Compound, Symmetry, Functional, Result
Sc6ZnSb2, "P-62m, No. 189", r²SCAN, TMF 954 K; paramagnetic Curie–Weiss temperature 942 K; magnon bandwidth 888 meV
CaMn2O6, "C2/m, No. 12", r²SCAN, TMF 586 K; magnon bandwidth 199 meV; maximum magnon velocity 51 km/s